{"formula": "(Ga0.9375Lu0.0625)2O3", "sg": "C2/m", "case": "statistically disordered mixed crystal", "xc": "r2SCAN", "alloy formation energy relative to the end members [meV atom⁻¹]": 23.6, "regular solution parameter Ω [eV per shared site]": 1.006, "D_calc [g cm⁻³]": 6.21, "deviation from Vegard's law, (V − V_Vegard)/V_Vegard [%]": 0.3}
{"formula": "Ge(Se0.104S0.896)2", "sg": "Fdd2", "case": "statistically disordered mixed crystal", "xc": "r2SCAN+rVV10", "alloy formation energy relative to the end members [meV atom⁻¹]": 2.1, "regular solution parameter Ω [eV per shared site]": 0.034, "D_calc [g cm⁻³]": 3.15, "deviation from Vegard's law, (V − V_Vegard)/V_Vegard [%]": 0.1}
{"formula": "Cu2CdSnTe2.5S1.5", "sg": "I-42m", "case": "statistically disordered mixed crystal", "xc": "r2SCAN+rVV10", "alloy formation energy relative to the end members [meV atom⁻¹]": 28.9, "regular solution parameter Ω [eV per shared site]": 0.246, "D_calc [g cm⁻³]": 5.77, "deviation from Vegard's law, (V − V_Vegard)/V_Vegard [%]": -0.2}
{"formula": "Zn0.5Mn0.5S", "sg": "F-43m", "case": "statistically disordered mixed crystal", "xc": "r2SCAN", "alloy formation energy relative to the end members [meV atom⁻¹]": 15.1, "regular solution parameter Ω [eV per shared site]": 0.121, "D_calc [g cm⁻³]": 3.73, "deviation from Vegard's law, (V − V_Vegard)/V_Vegard [%]": 0.5}
{"formula": "AlGaN (36.7% Al)", "sg": "P63mc", "case": "statistically disordered mixed crystal", "xc": "r2SCAN", "alloy formation energy relative to the end members [meV atom⁻¹]": 3.8, "regular solution parameter Ω [eV per shared site]": 0.033, "D_calc [g cm⁻³]": 5.13, "deviation from Vegard's law, (V − V_Vegard)/V_Vegard [%]": 0.0}
{"formula": "MgZnTe (11.4% Mg)", "sg": "P63mc", "case": "statistically disordered mixed crystal", "xc": "r2SCAN+rVV10", "alloy formation energy relative to the end members [meV atom⁻¹]": 7.0, "regular solution parameter Ω [eV per shared site]": 0.139, "D_calc [g cm⁻³]": 5.45, "deviation from Vegard's law, (V − V_Vegard)/V_Vegard [%]": 0.0}
{"formula": "(Fe0.75Pd0.25)2MnAl", "sg": "I4mm", "case": "statistically disordered mixed crystal", "xc": "r2SCAN", "alloy formation energy relative to the end members [meV atom⁻¹]": 50.6, "regular solution parameter Ω [eV per shared site]": 0.540, "D_calc [g cm⁻³]": 6.88, "deviation from Vegard's law, (V − V_Vegard)/V_Vegard [%]": -0.6}
{"formula": "Ni0.667Mg0.333Ta2O6", "sg": "P42/mnm", "case": "statistically disordered mixed crystal", "xc": "r2SCAN+U", "alloy formation energy relative to the end members [meV atom⁻¹]": 0.0, "regular solution parameter Ω [eV per shared site]": -0.001, "total spin moment per atom [μ_B/atom]": 0.00, "D_calc [g cm⁻³]": 8.21, "deviation from Vegard's law, (V − V_Vegard)/V_Vegard [%]": 0.0}
{"formula": "Hf0.75V0.25O2", "sg": "P21/c", "case": "statistically disordered mixed crystal", "xc": "r2SCAN", "alloy formation energy relative to the end members [meV atom⁻¹]": 35.1, "regular solution parameter Ω [eV per shared site]": 0.562, "total spin moment per atom [μ_B/atom]": 0.08, "D_calc [g cm⁻³]": 8.84, "deviation from Vegard's law, (V − V_Vegard)/V_Vegard [%]": 2.6}
{"formula": "GaSeS (62.5% S)", "sg": "P63/mmc", "case": "statistically disordered mixed crystal", "xc": "r2SCAN+rVV10", "alloy formation energy relative to the end members [meV atom⁻¹]": 4.5, "regular solution parameter Ω [eV per shared site]": 0.039, "D_calc [g cm⁻³]": 4.35, "deviation from Vegard's law, (V − V_Vegard)/V_Vegard [%]": 0.4}
{"formula": "Fe0.5Ni0.5B", "sg": "Cmcm", "case": "statistically disordered mixed crystal", "xc": "r2SCAN", "alloy formation energy relative to the end members [meV atom⁻¹]": 16.0, "regular solution parameter Ω [eV per shared site]": 0.128, "total spin moment per atom [μ_B/atom]": 0.41, "D_calc [g cm⁻³]": 7.11, "deviation from Vegard's law, (V − V_Vegard)/V_Vegard [%]": -0.3}